Computed values

formula; space group; functional; result
rhombohedral Mn9Ta2Hf; R-3m, #166; DFT (r2SCAN); sizes of spin moments (with spin-orbit coupling, Ta) 0.18 μB
rhombohedral PuCaBr6; R-3, #148; r2SCAN+rVV10; "sizes of spin moments (with spin-orbit coupling, Pu) 3.83 μB; net spin moment (with spin-orbit coupling) 3.86 μB per formula unit"
triclinic WCrMnO6; P-1, #2; r2SCAN+U; "sizes of spin moments (with spin-orbit coupling, Mn) 3.47 μB; sizes of spin moments (with spin-orbit coupling, Cr) 2.32 μB"
MoCoPt6; C2/m; DFT (r2SCAN); "sizes of spin moments (with spin-orbit coupling, Mo) 0.14 μB; sizes of spin moments (with spin-orbit coupling, Co) 2.25 μB; net spin moment (with spin-orbit coupling) 2.34 μB per formula unit"
tetragonal PuMnCeO6; P42nm, #102; r2SCAN+U; "sizes of spin moments (with spin-orbit coupling, Mn) 3.38 μB; sizes of spin moments (with spin-orbit coupling, Pu) 2.59 μB; net spin moment (with spin-orbit coupling) 6.84 μB per formula unit"
KOsCl6; R-3; r2SCAN+rVV10; sizes of spin moments (with spin-orbit coupling, Os) 1.52 μB
tetragonal AuPt12Mn3; P4/mmm, #123; DFT (r2SCAN); sizes of spin moments (with spin-orbit coupling, Mn) 4.05 μB
monoclinic PuHgCuO5; C2/c, #15; r2SCAN+U; "sizes of spin moments (with spin-orbit coupling, Cu) 0.67 μB; sizes of spin moments (with spin-orbit coupling, Pu) 1.67 μB; net spin moment (with spin-orbit coupling) 0.91 μB per formula unit"
orthorhombic UBa2O3N; Immm, #71; DFT (r2SCAN); sizes of spin moments (with spin-orbit coupling, U) 0.87 μB
Tl4FeF6; P4/mnc; r2SCAN+U; sizes of spin moments (with spin-orbit coupling, Fe) 3.42 μB
orthorhombic Pu2CuRbSe4; Cmcm, #63; r2SCAN+rVV10; sizes of spin moments (with spin-orbit coupling, Pu) 4.63 μB
RbCu2HfCl8; P-1; r2SCAN+rVV10; sizes of spin moments (with spin-orbit coupling, Cu) 0.34 μB
tetragonal Cr4UC4; I4/m, #87; DFT (r2SCAN); sizes of spin moments (with spin-orbit coupling, U) 1.23 μB
ZnCrSnSe4; Imma; DFT (r2SCAN); "sizes of spin moments (with spin-orbit coupling, Cr) 3.08 μB; net spin moment (with spin-orbit coupling) 2.95 μB per formula unit"
monoclinic Ir2NaRb3O8; C2/m, #12; DFT (r2SCAN); sizes of spin moments (with spin-orbit coupling, Ir) 0.30 μB
tetragonal Pu2CaSe4; I-42d, #122; DFT (r2SCAN); "sizes of spin moments (with spin-orbit coupling, Pu) 4.69 μB; net spin moment (with spin-orbit coupling) 9.70 μB per formula unit"
rhombohedral PuLiF6; R-3, #148; r2SCAN+U; "sizes of spin moments (with spin-orbit coupling, Pu) 2.52 μB; net spin moment (with spin-orbit coupling) 2.85 μB per formula unit"
K2CeScTe4; P2/m; r2SCAN+rVV10; sizes of spin moments (with spin-orbit coupling, Ce) 1.03 μB
tetragonal NpSc2O6; P42/mnm, #136; r2SCAN+U; sizes of spin moments (with spin-orbit coupling, Np) 0.98 μB
FeNiPt3; C2/c; DFT (r2SCAN); "sizes of spin moments (with spin-orbit coupling, Fe) 3.40 μB; sizes of spin moments (with spin-orbit coupling, Ni) 0.91 μB; sizes of spin moments (with spin-orbit coupling, Pt) 0.35 μB; net spin moment (with spin-orbit coupling) 5.14 μB per formula unit"
tetragonal MoTi4Te4; I4/m, #87; DFT (r2SCAN); sizes of spin moments (with spin-orbit coupling, Ti) 0.83 μB
monoclinic Fe2TlLiI8; C2/m, #12; r2SCAN+U+rVV10; sizes of spin moments (with spin-orbit coupling, Fe) 3.80 μB
cubic OsCs4H6; Im-3m, #229; r2SCAN+rVV10; "sizes of spin moments (with spin-orbit coupling, Os) 0.12 μB; net spin moment (with spin-orbit coupling) 0.31 μB per formula unit"
monoclinic Np2Li3NaS6; C2/m, #12; DFT (r2SCAN); sizes of spin moments (with spin-orbit coupling, Np) 2.68 μB